rev-vdW-DF2 predicts that WMoS4 (space group P-6m2) has a unit cell volume of 107.5 Å³ and a number of formula units Z of 1.